First-principles data

Cs2TeI6 (#225) was studied in DFT-HSE06, where its conventional cell volume equals 1723 Å³, its number of formula units Z equals 4 and its volume per atom equals 47.85 Å³.

Within r²SCAN+D3(BJ), ordered H2Mg0.5Cd0.5O2 (#12) is found to have a conventional cell volume (20 atoms) of 175.9 Å³.

HgS (Pnma) was studied in r²SCAN+rVV10, where its conventional cell volume equals 196.7 Å³ and its number of formula units Z equals 4.

Within DFT-r2SCAN, Ga3NP2 (#21) is found to have a conventional cell volume of 405.7 Å³ and a number of formula units Z of 4.

Within rVV10, Bi2N (R-3m) is found to have a conventional cell volume (hexagonal axes, Z = 6) of 410.9 Å³.

TaAuCu (#187) was studied in MACE-MPA-0 (machine-learned potential), where its conventional cell volume equals 46.94 Å³ and its number of formula units Z equals 1.

LaMnO3 (Pm-3m) was studied in LAK, where its conventional cell volume (5 atoms) equals 61.21 Å³.

Ca2Au3Si (Pmm2) was studied in PET-OMAD-S (machine-learned potential), where its conventional cell volume equals 125.9 Å³ and its number of atoms in the cell equals 6.

Within DFT-r2SCAN, W3SiN5 (#147) is found to have a conventional cell volume of 567.0 Å³ and a number of atoms in the cell of 54.

TlCoMn3O8 (Cm) was studied in r²SCAN+rVV10, where its conventional cell volume equals 268.3 Å³, its number of atoms in the cell equals 26 and its volume per atom equals 10.32 Å³.

Mg2Be3SSe4 (R3m) was studied in PET-OMat-S (machine-learned potential), where its conventional cell volume (hexagonal axes) equals 608.1 Å³ and its number of atoms in the cell equals 30.

rhombohedral perovskite LaGaO3 was studied in DFT-HSE06, where its conventional cell volume (hexagonal axes, 30 atoms) equals 352.3 Å³ and its volume per atom equals 11.74 Å³.

Within DFT-PBEsol, SrNbNO2 (I4cm) is found to have a conventional cell volume (Z = 4) of 262.0 Å³.

Ti2N2O (Cmc21) was studied in SevenNet-0 (machine-learned potential), where its conventional cell volume (Z = 4) equals 329.8 Å³.

Within DFT-PBEsol, PbGe4SiN8 (#160) is found to have a conventional cell volume (hexagonal axes) of 442.5 Å³ and a number of atoms in the cell of 42.

Within DFT-PBEsol, CdTe (#181) (remark: doubtful) is found to have a conventional cell volume (6 atoms) of 182.2 Å³.